First-principles data

Calculations on conduction electrons in defect chalcopyrite Al2ZnSe4 with HSE06 + SOC yield a maximum PF/τ at 300 K of 7.0 ×10¹⁰ W/(m K² s), a maximum PF/τ at 600 K of 25 ×10¹⁰ W/(m K² s) and a maximum PF/τ at 900 K of 50 ×10¹⁰ W/(m K² s).
With HSE06 + SOC, we obtain for conduction electrons in PtP2O6 in Pmna, no. 53 a maximum PF/τ at 300 K of 10 ×10¹⁰ W/(m K² s), a maximum PF/τ at 600 K of 15 ×10¹⁰ W/(m K² s) and a maximum PF/τ at 900 K of 16 ×10¹⁰ W/(m K² s).
Calculations on electrons in GeO in Pbcm with HSE06 + SOC yield a maximum PF/τ at 300 K of 12 ×10¹⁰ W/(m K² s), a maximum PF/τ at 600 K of 38 ×10¹⁰ W/(m K² s) and a maximum PF/τ at 900 K of 70 ×10¹⁰ W/(m K² s).
Calculations on conduction electrons in ordered In0.5Ga0.5N in I-42d, no. 122 with HSE06 + SOC yield a maximum PF/τ at 300 K of 1.4 ×10¹⁰ W/(m K² s), a maximum PF/τ at 600 K of 3.9 ×10¹⁰ W/(m K² s) and a maximum PF/τ at 900 K of 7.0 ×10¹⁰ W/(m K² s).
Calculations on free holes in beta-PtO2 in Pnnm, no. 58 with HSE06 + SOC yield a maximum PF/τ at 300 K of 30 ×10¹⁰ W/(m K² s), a maximum PF/τ at 600 K of 53 ×10¹⁰ W/(m K² s) and a maximum PF/τ at 900 K of 63 ×10¹⁰ W/(m K² s).
With r2SCAN + SOC, we obtain for free holes in SrAsF7 in P-1, no. 2 a maximum PF/τ at 300 K of 11 ×10¹⁰ W/(m K² s), a maximum PF/τ at 600 K of 11 ×10¹⁰ W/(m K² s) and a maximum PF/τ at 900 K of 12 ×10¹⁰ W/(m K² s).
With r2SCAN + SOC, we obtain for free holes in In2ZnSe2S2 in P1, no. 1 a maximum PF/τ at 300 K of 9.0 ×10¹⁰ W/(m K² s), a maximum PF/τ at 600 K of 31 ×10¹⁰ W/(m K² s) and a maximum PF/τ at 900 K of 53 ×10¹⁰ W/(m K² s).
Calculations on holes in Ba2Ag2HfSe5 in C2/m with r2SCAN + SOC (remark: The undoped crystal's own electrons and holes change the coefficient by 10 μV/K or more up to 10¹⁸ per cm³ at 600 K and up to 10¹⁹ at 900 K, and the second set's often at heavier doping and lower temperature too. Those values, of which some even have their sign reversed, hang on the gap, and on giving electrons and holes the same relaxation time. r2SCAN usually makes a gap too narrow. HSE06 gives these bands a gap of 0.85 eV) yield a maximum PF/τ at 300 K of 3.1 ×10¹⁰ W/(m K² s), a maximum PF/τ at 600 K of 8.2 ×10¹⁰ W/(m K² s) and a maximum PF/τ at 900 K of 15 ×10¹⁰ W/(m K² s).